Simulation summary

AlFe₂W (I4/mmm) by DFT-PBE -> volume of the unit cell (8 atoms) 101.8 Å³
Al₂TiSi (I4̄m2) by DFT-PBEsol -> volume of the conventional unit cell 116.2 Å³, number of formula units Z 2
BiCuAgSr₂As (Cm) by DFT-r2SCAN -> cell volume V 633.9 Å³, number of atoms in the cell 24
Ta2FeCoNi4 (Cmmm) by EAM (force field) -> volume of the unit cell (16 atoms) 191.8 Å³